{"formula": "Ba₄Nb₀.₅Ta₁.₅O₉", "sg": "P6₃/m", "case": "random alloy", "xc": "r2SCAN meta-GGA", "mean separation between nearest-neighbor niobium and oxygen atoms [Å]": 2.03, "mean separation between nearest-neighbor tantalum and oxygen atoms [Å]": 2.02}
{"formula": "Ag4Zn2F9", "sg": "C2/c", "xc": "r2SCAN meta-GGA", "partial DOS of Ag 4d states at EF per eV and Ag atom": 1.29, "partial DOS of Zn 3d states at EF per eV and Zn atom": 0.032, "partial DOS of F 2p states at EF per eV and F atom": 0.23}
{"formula": "Sr₅Al₂Bi", "sg": "I4/mcm", "xc": "r2SCAN meta-GGA", "electron population outside the atomic regions per formula unit": 0.11}
{"formula": "AlF3", "sg": "Cmcm", "xc": "r2SCAN meta-GGA", "rigidity modulus [GPa]": 67, "Young's modulus E [GPa]": 139}
{"formula": "AgPdV₂S₄", "sg": "P3̄m1", "xc": "r2SCAN meta-GGA", "rigidity modulus [GPa]": 42.1, "Young's modulus E [GPa]": 108, "Poisson ratio": 0.28, "ρ [g/cm3]": 5.54, "bulk modulus (K) [GPa]": 66.7, "universal anisotropy index A^U": 3.3}
{"formula": "C₈H₁₃Br₂NO₄", "sg": "P2₁", "xc": "r²SCAN+rVV10", "stiffness coefficient c46 [GPa]": -0.2}
{"formula": "SnBi₄S₇", "sg": "P3̄m1", "case": "+2.4% uniaxial deformation along [112̄0], cell otherwise fixed", "xc": "rVV10", "lowest optical-branch frequency at the BZ center (negative for an imaginary mode) [cm^-1]": 13.43}
{"formula": "ZrGe₂(010) on a SnF₃(100) substrate", "xc": "r²SCAN+rVV10 with HSE06 band edges", "remark": "this method failed a lab check: a barrier's change between two metals on one substrate", "n-type Schottky barrier [eV]": 1.55, "p-type Schottky barrier [eV]": 2.42}
{"formula": "alpha-MoB2", "sg": "P6/mmm", "case": "Cu substituting for Mo, 25% Cu", "xc": "r2SCAN meta-GGA", "a [Å]": 3.035, "lattice parameter c [Å]": 3.248, "average nearest-neighbor distance at the 12-coordinate dopant site [Å]": 2.381, "ΔV_atom/V_atom [%]": -1.054}
{"formula": "BaYF5", "sg": "P4/mmm", "case": "-2.25% biaxial strain in the (001) plane, other dimensions held", "xc": "r2SCAN meta-GGA", "strain energy [meV atom⁻¹]": 12.05, "mean in-plane stress σ∥ (positive = tensile) [GPa]": -6.416}
{"formula": "fcc silver", "measured": "bulk modulus 103 GPa (fcc, isothermal)", "xc": "GGA-PBEsol", "bulk elastic modulus [GPa]": 119}
{"formula": "InVBr₂F", "sg": "P4/mmm", "xc": "r²SCAN+U", "atomic volume [Å^3/atom]": 23.8}
{"formula": "Ca₂CrO₃Cl", "sg": "P4/nmm", "xc": "PET-OMat-S+D3(BJ) (machine-learned potential)", "remark": "without LO-TO splitting", "top zone-centre optical mode [cm^-1]": 691}
{"formula": "SnTiVN₄", "sg": "Cmc2₁", "xc": "PET-OMat-S (machine-learned potential)", "atomic volume [Å^3/atom]": 10.5}
{"formula": "Sr2InTaO6", "sg": "P21/c", "case": "La on Sr's site, in the growth that favours it most", "xc": "r²SCAN with HSE06 band edges", "energy of formation for net charge +1 with the electron chemical potential at the VBM [eV]": -3.44, "energy of formation for net charge 0 with the electron chemical potential at the VBM [eV]": 1.53, "energy of formation for net charge -1 with the electron chemical potential at the VBM [eV]": 7.08}
{"formula": "Zr₃Ti₃Ge₂Si", "sg": "P6̄2m", "xc": "r2SCAN meta-GGA", "absolute value of the nuclear quadrupole coupling constant of titanium [MHz]": 12.1, "max. NQR freq. (Ti) [MHz]": 2.41, "electric field gradient Vzz at Ge [×10²¹ V/m²]": 3.61, "germanium electric field gradient (EFG) asymmetry parameter": 0.00, "absolute value of the nuclear quadrupole coupling constant of germanium [MHz]": 17.1, "max. NQR freq. (Ge) [MHz]": 2.85}
{"formula": "Au₂NiIn", "sg": "I4̄m2", "case": "fixed Au₂AgIn cell", "xc": "GGA-PBEsol", "orientationally averaged ρλ figure of merit [10⁻¹⁶ Ω m²]": 11.23, "ρλ figure of merit for basal-plane transport [10⁻¹⁶ Ω m²]": 13.61, "c-axis resistivity–mean free path product [10⁻¹⁶ Ω m²]": 8.313}
{"formula": "CuInGeS₄", "sg": "I4̄", "measured": "CuInGeS4 (tetragonal): density 4.0777 g/cm³ (calculated from lattice parameters, X-ray)", "xc": "GGA-PBEsol", "a [Å]": 5.502, "lattice parameter c [Å]": 10.05, "ρ [g/cm3]": 4.139, "⟨dNN⟩ [Å]": 2.280}
{"formula": "BaSr₂Sc₃Sn₃H₃", "sg": "R32", "xc": "GGA-PBEsol", "bulk elastic modulus [GPa]": 48}
{"formula": "CaRh₃Cu₂", "sg": "P6/mmm", "xc": "r2SCAN meta-GGA", "Néel transition temperature [K]": 261, "magnetic transition temperature from mean-field theory (MFT) [K]": 348, "Curie–Weiss temperature [K]": 245, "magnon bandwidth [meV]": 537, "spin-wave velocity along the fastest direction [km s⁻¹]": 57}
{"formula": "YPoI", "sg": "Pmmn", "xc": "r²SCAN+rVV10", "average Bader volume of Y [Å^3]": 16.7, "average Bader volume of Po [Å^3]": 49.5, "average Bader volume of I [Å^3]": 51.0}
{"formula": "Ca₆TeSe₅", "sg": "C2/m", "case": "T = 300 K", "xc": "r²SCAN+rVV10", "median MFP of heat-carrying phonons [nm]": 48, "median group velocity vg of the heat carriers [km s⁻¹]": 2.5, "median lifetime of heat-carrying phonons [ps]": 18}
{"formula": "BaSe₂S", "sg": "P4̄2₁m", "xc": "r²SCAN and r²SCAN+rVV10", "remark": "signs depend on the cell's orientation", "purely electronic Pockels coefficient r41 [pm/V]": 0.34, "purely electronic Pockels coefficient r63 [pm/V]": 0.29}
{"formula": "TiPtSi₂", "sg": "Pmn2₁", "xc": "HSE06 hybrid DFT", "calculated bandgap [eV]": 0.00}